Within QSGW, rhombohedral RhBO3 [R-3c] is found to have a smallest direct gap from quasiparticle self-consistent GW of 4.09 eV.